Simulation summary

[r2SCAN] FrAgTl in P21/m, monoclinic: N(EF) with SOC = 0.41 per eV per atom
[r2SCAN] Y3Rh4Sn4 in Immm: N(EF) with SOC = 0.52 per eV per atom
[r2SCAN] W5Mo4Cr in P4/mmm: N(EF) with SOC = 0.49 per eV per atom
[r2SCAN] Pd2AgSb2 in C2/m: N(EF) with SOC = 0.34 per eV per atom